Calculated properties

(001) Hf₂Ta₂C₃ surface [C2/m], outermost layer Hf, subsurface C
functional: r2SCAN
electron work function: 3.25 eV

(110) Rh₂AgSi surface [P4/mmm], 6.1 Å thick layer
functional: HSE06
electron work function: 4.98 eV

Cu3Si [I4/mmm], (101) surface, ending in half a plane of Si over Cu
functional: r2SCAN
electron work function: 4.71 eV

(11-28) Sc₂BiSe surface [P6₃/mmc]
functional: r2SCAN
electron work function: 3.51 eV

(110) GdMg₃ surface [Fm-3m], outermost layer GdMg₃, subsurface GdMg₃
functional: r2SCAN
electron work function: 3.70 eV

(001) W₂Rh₃Zn surface [P4/mmm], outermost layer Zn, subsurface Rh
functional: r2SCAN
electron work function: 3.72 eV

Ti2MoC3 [Immm], (130) surface
functional: r2SCAN
electron work function: 3.87 eV

(10-10) Y₃RhIn₂Al₃ surface [P-62m], 18.5 Å thick layer
functional: HSE12
electron work function: 3.57 eV